Computed values

Formula & Space group & Functional & C_abs/V of a small sphere in water (400–700 nm) [μm²/μm³] & C_abs/V of a small sphere in water (700–1350 nm) [μm²/μm³] \\
\hline
orthorhombic PdRh6Nb5 & Immm & r2SCAN & 9.0 & 3.1 \\
tetragonal MgSc4 & I4/m & r2SCAN & 25 & 6.8 \\